[DFT (r2SCAN)] K₂Li₃InO₄ (P2₁/c, #14): volume of the unit cell (40 atoms) = 534.0 Å³, volume per atom = 13.35 Å³
[rev-vdW-DF2] Zr2PtS2Se4 (P3m1): volume of the unit cell (Z = 1) = 204.9 Å³
[DFT-LDA] GaSCl (P2₁/m, #11): volume of the unit cell = 133.2 Å³, number of atoms in the cell = 6
[DFT-LDA] TaVC₂ (P6̄m2, #187): volume of the unit cell (4 atoms) = 38.86 Å³